ZrVSi$_{2}$ [No. 123] | PBEsol | cell volume V 66.86 Å³ | number of atoms in the cell 4
Rb$_{2}$CuAgZn$_{2}$Se$_{4}$ [No. 12] | HISS | cell volume V (Z = 2) 549.2 Å³
Fe$_{2}$CoNi$_{2}$ [No. 107] | PBEsol | cell volume V 107.3 Å³ | number of atoms in the cell 10
FeCo$_{2}$Al$_{3}$ [No. 123] | PBEsol | cell volume V (6 atoms) 67.90 Å³
P$_{2}$O$_{3}$ [No. 227] | LDA | cell volume V (Z = 16) 1218 Å³
NdCrGe$_{3}$ [No. 194] | PBE | cell volume V 188.2 Å³ | number of atoms in the cell 10
In$_{2}$GaYN$_{4}$ [No. 6] | MACE-MPA-0 (machine-learned potential) | cell volume V 123.8 Å³ | number of formula units Z 1 | volume per atom 15.48 Å³
HfTiMo2O10 [P-1] | r2SCAN | cell volume V 213.5 Å³ | number of formula units Z 1
TiGe [No. 216] | LDA | cell volume V 184.5 Å³ | number of formula units Z 4
Sc$_{3}$Al$_{2}$N$_{5}$ [No. 119] | HSE06 | cell volume V 254.5 Å³ | number of atoms in the cell 20 | volume per atom 12.72 Å³
Ba$_{2}$IrN [No. 123] | r2SCAN+rVV10 | cell volume V 121.8 Å³ | number of formula units Z 1
LiCuF$_{2}$ [No. 123] | PBE | cell volume V (4 atoms) 44.34 Å³
ZnSe$_{2}$ [No. 225] | PBEsol | cell volume V (Z = 4) 248.4 Å³ | volume per atom 20.70 Å³
Ag2MgGeS4 [Ama2] | MACE-MPA-0+D3(BJ) (machine-learned potential) | cell volume V (32 atoms) 704.3 Å³
HfTaSb$_{2}$ [No. 4] | r2SCAN | cell volume V 167.0 Å³ | number of atoms in the cell 8 | volume per atom 20.87 Å³
weissbergite (TlSbS$_{2}$) | PBE | cell volume V (16 atoms) 471.7 Å³
RbLiWO4 [F-43m] | r2SCANh | cell volume V (28 atoms) 588.6 Å³
Ta$_{2}$VTe$_{6}$ [No. 12] | r2SCAN+rVV10 | cell volume V 504.4 Å³ | number of formula units Z 2
L12 Pt$_{3}$Sn [No. 221] | LDA | cell volume V (Z = 1) 63.43 Å³ | volume per atom 15.86 Å³
ReSSe [No. 160] | PBE+D3(BJ) | cell volume V (hexagonal axes, 9 atoms) 160.2 Å³
PbGe$_{8}$C [No. 160] | GFN1-xTB (tight binding) | cell volume V (hexagonal axes) 701.1 Å³ | number of formula units Z 3
MgSc$_{2}$Se$_{4}$ spinel | r2SCAN | cell volume V (Z = 8) 1396 Å³
In$_{6}$Te$_{2}$Se$_{3}$S [No. 8] | r2SCAN+D3(BJ) | cell volume V (Z = 2) 758.8 Å³
Sr$_{3}$Ce$_{2}$ZrAs$_{6}$ [No. 12] | r2SCAN+rVV10 | cell volume V (24 atoms) 650.9 Å³
CaLa$_{2}$Li$_{3}$ [No. 123] | PBEsol | cell volume V 171.0 Å³ | number of formula units Z 1
Y$_{4}$Mg$_{3}$In$_{14}$Sn$_{3}$N$_{24}$ [No. 143] | HSEsol | cell volume V (48 atoms) 709.4 Å³ | volume per atom 14.78 Å³
Zr$_{2}$GaP [No. 63] | PET-OMat-S (machine-learned potential) | cell volume V (16 atoms) 305.4 Å³
low cristobalite (SiO$_{2}$) | Tersoff (force field) | cell volume V 183.6 Å³ | number of formula units Z 4
Ti$_{3}$CoBe$_{2}$Al$_{3}$ [No. 189] | r2SCAN | cell volume V (9 atoms) 122.1 Å³
Mg4Hg3O7 [I4/mmm] | PBEsol | cell volume V 334.4 Å³ | number of formula units Z 2 | volume per atom 11.94 Å³
La$_{2}$Ni$_{3}$P$_{4}$ [No. 115] | r2SCAN | cell volume V 149.8 Å³ | number of formula units Z 1
Cs2FeMoS4 [Fddd] | r2SCAN+rVV10 | cell volume V 1884 Å³ | number of formula units Z 8